{"compound": "VSb3S6", "space_group": "C2/m", "method": "r2SCAN+rVV10", "remark": "the magnetic order is undecided", "magnetic moment [μB per formula unit]": 2.0}
{"compound": "lutetium copper tungsten oxide LuCuW₂O₈", "space_group": "P1̄", "method": "r2SCAN", "total spin moment per formula unit [μB]": 0.00}
{"compound": "InSnF3", "space_group": "P4/nmm", "method": "optB86b-vdW", "total spin moment [μB/formula unit]": 0.00}
{"compound": "intermetallic NdCu₆In₆", "space_group": "Immm", "method": "r2SCAN", "remark": "4f moments left out", "total spin moment [μB per formula unit]": 0.00}
{"compound": "yttrium beryllium thorium oxide Y₂BeThO₆", "space_group": "Cmc2₁", "method": "r2SCAN", "magnetic moment [μB/formula unit]": 0.00}
{"compound": "barium manganese antimonide BaMn₂Sb₂", "space_group": "I4/mmm", "method": "r2SCAN", "remark": "not the ground state", "net magnetic moment per formula unit [μB]": 8.25}
{"compound": "strontium scandium hafnium nitride SrScHf₂N₄", "space_group": "C2/m", "method": "r2SCAN", "total magnetic moment per formula unit [μB]": 0.00}
{"compound": "bismuth nickel fluoride Bi₂NiF₈", "space_group": "C2/m", "method": "r2SCAN+U+rVV10", "total magnetic moment [μB per formula unit]": 0.00}
{"compound": "CoAl3", "space_group": "R-3m", "method": "PBE", "remark": "another spin order may be lower", "total spin moment [μB/formula unit]": 0.53}
{"compound": "magnesium chromium protactinium oxide MgCrPaO₆", "space_group": "C2", "method": "r2SCAN", "magnetic moment per formula unit [μB]": 1.00}
{"compound": "F₄Hg₃O₄Te₂", "space_group": "P1̄", "method": "HSE06", "magnetic moment per formula unit [μB]": 0.00}
{"compound": "intermetallic Fe₇IrMnNi₅", "space_group": "P4mm", "method": "r2SCAN", "remark": "another spin order may be lower", "magnetic moment [μB/formula unit]": 25.68}
{"compound": "intermetallic CoPt₂Cu", "space_group": "R3m", "method": "AM05", "remark": "another spin order may be lower", "total magnetic moment per formula unit [μB]": 2.25}
{"compound": "As₂O₉Zn₄", "space_group": "P2₁/c", "method": "r2SCANh", "net moment per formula unit [μB]": 0.00}
{"compound": "GePSbSe", "space_group": "R3m", "method": "r2SCAN+rVV10", "magnetic moment per formula unit [μB]": 0.00}
{"compound": "bismuth molybdenum oxide Bi₁₂MoO₂₀", "space_group": "I23", "method": "PBEsol", "net moment [μB per formula unit]": 0.00}